DFT results

| crystal | symmetry | method | result |
|---|---|---|---|
| Nb7Cr | I4/mmm, tetragonal | GGA-PBEsol | unit-cell volume (Z = 2) 267.4 Å³ |
| AuCu3 | P6_3/mmc, hexagonal | mBEEF | unit cell volume 102.0 Å³; number of atoms in the cell 8 |
| La3Y3Li3Mg2Al | Imm2, orthorhombic | r²SCAN | unit cell volume (24 atoms) 678.6 Å³ |
| InGa2AsSe3 | Pmm2, orthorhombic | r²SCAN+rVV10 | volume of the conventional unit cell (7 atoms) 181.0 Å³; volume per atom 25.86 Å³ |
| ZrSi3 | Pm-3m, cubic | GAM | unit cell volume 55.08 Å³; number of formula units Z 1 |
| LiMn2Ni9 | P4/mmm, tetragonal | r²SCAN | unit cell volume 131.3 Å³; number of atoms in the cell 12 |
| Cu2FeF4 | P4_122, tetragonal | PBE+U | cell volume V 408.0 Å³; number of formula units Z 4 |
| ScAuZn | Cmcm, orthorhombic | r²SCAN | conventional cell volume (12 atoms) 215.5 Å³ |